Simulation summary

| compound | symmetry | method | result |
|---|---|---|---|
| KAtCl4 | I4/mcm | r²SCAN+rVV10 | nearest-neighbour bond length d(At–Cl) 2.58 Å; nearest-neighbour bond length d(K–Cl) 3.18 Å |
| FePd2Ag | R3m | r2SCAN meta-GGA | nearest-neighbour bond length d(Fe–Pd) 2.61 Å; nearest-neighbour Ag–Ag distance 2.79 Å |